| Crystal | Space group | Theory | Result |
|---|---|---|---|
| Au3Sn2Sb | C2/c | DFT-r2SCAN | energy above hull 50 meV/atom; cohesive energy 3.27 eV/atom; states at Fermi level 0.39 per eV per atom; unenhanced Sommerfeld coefficient 5.46 mJ/(mol K²); density 10.4 g/cm³; formation energy with spin-orbit coupling -0.060 eV/atom |
| Li4BaAg2 | P4_2/mnm | DFT-r2SCAN | energy above hull 8 meV/atom; cohesive energy 2.15 eV/atom; states at Fermi level 0.56 per eV per atom; unenhanced Sommerfeld coefficient 9.31 mJ/(mol K²); density 3.85 g/cm³ |
| Sc2CoSi | Amm2 | DFT-r2SCAN | energy above hull 110 meV/atom; cohesive energy 4.90 eV/atom; states at Fermi level 0.59 per eV per atom; unenhanced Sommerfeld coefficient 5.56 mJ/(mol K²); density 4.22 g/cm³ |
| Nb6RuIr | Pm-3 | DFT-r2SCAN | energy above hull 0.0 meV/atom; cohesive energy 6.87 eV/atom; states at Fermi level 0.53 per eV per atom; unenhanced Sommerfeld coefficient 9.92 mJ/(mol K²); density 10.37 g/cm³; formation energy with spin-orbit coupling -0.376 eV/atom |
| La2Mn2Si2C | C2/m | DFT-r2SCAN | energy above hull 30 meV/atom; cohesive energy 5.01 eV/atom; states at Fermi level 0.47 per eV per atom; unenhanced Sommerfeld coefficient 7.84 mJ/(mol K²); density 5.69 g/cm³ |
| Ca3RhPd2 | Cmmm | DFT-r2SCAN | energy above hull 56 meV/atom; cohesive energy 3.85 eV/atom; states at Fermi level 0.37 per eV per atom; unenhanced Sommerfeld coefficient 5.22 mJ/(mol K²); density 5.81 g/cm³ |
| SrPd3Al2 | Cmcm | DFT-r2SCAN | energy above hull 49 meV/atom; cohesive energy 4.36 eV/atom; states at Fermi level 0.39 per eV per atom; unenhanced Sommerfeld coefficient 5.58 mJ/(mol K²); density 6.54 g/cm³ |
| InTaS2 | P6_3/mmc | r2SCAN+rVV10 | energy above hull 41 meV/atom; cohesive energy 5.27 eV/atom; states at Fermi level 0.36 per eV per atom; unenhanced Sommerfeld coefficient 3.40 mJ/(mol K²); density 7.44 g/cm³; formation energy with spin-orbit coupling -0.976 eV/atom |